Simulation summary

Compound; Symmetry; Method; Result
La6Mg23C; Fm-3m; DFT-r2SCAN; "interband ε2 (3 eV) 9.6; interband ε2 (5 eV) 2.7"
intermetallic InSn2Bi; No. 123; r2SCAN+rVV10; "interband ε2 (3 eV) 9.6; interband ε2 (5 eV) 1.9"
AmTc2O8; P-3m1; r2SCAN+rVV10; "interband ε2 (3 eV) 1.3; interband ε2 (5 eV) 3.6"
GaGe2Bi; No. 122; r2SCAN+rVV10; "interband ε2 (3 eV) 20; interband ε2 (5 eV) 9.5"
IrBe5; F-43m; DFT-r2SCAN; "interband ε2 (3 eV) 9.8; interband ε2 (5 eV) 12"
ruthenium tantalum germanide Ru2TaGe; No. 139; DFT-r2SCAN; "interband ε2 (0.5 eV) 17; interband ε2 (0.75 eV) 14; interband ε2 (1 eV) 13; interband ε2 (1.25 eV) 8.9; interband ε2 (1.5 eV) 6.6; interband ε2 (2 eV) 12"
intermetallic ZrRuAl5; No. 123; DFT-r2SCAN; "interband ε2 (3 eV) 12; interband ε2 (5 eV) 10"
intermetallic Sc4Pd2PtAu; No. 166; DFT-r2SCAN; "interband ε2 (3 eV) 4.3; interband ε2 (5 eV) 13"
full-Heusler Pd2MnGe; -; DFT-r2SCAN; "interband ε2 (0.5 eV) 51; interband ε2 (0.75 eV) 24; interband ε2 (1 eV) 15; interband ε2 (1.25 eV) 6.7; interband ε2 (1.5 eV) 8.2; interband ε2 (2 eV) 8.9"
intermetallic Nb12PtAu3; No. 47; DFT-r2SCAN; "interband ε2 (0.5 eV) 127; interband ε2 (0.75 eV) 95; interband ε2 (1 eV) 62; interband ε2 (1.25 eV) 46; interband ε2 (1.5 eV) 43; interband ε2 (2 eV) 32"
Ba2Pd6As3; P-62m; DFT-r2SCAN; "interband ε2 (3 eV) 10; interband ε2 (5 eV) 4.8"
GeAs; No. 160; r2SCAN+rVV10; "interband ε2 (3 eV) 19; interband ε2 (5 eV) 12"